rhombohedral Mg$_6$WSO$_{12}$ (R$\bar{3}$)
functional: PET-OMAD-S (machine-learned potential)
volume of the unit cell (hexagonal axes, 60 atoms): 609.6 Å³

monoclinic Si$_3$CO$_4$ (C2/c)
functional: r2SCAN meta-GGA
volume of the unit cell: 869.1 Å³
number of atoms in the cell: 64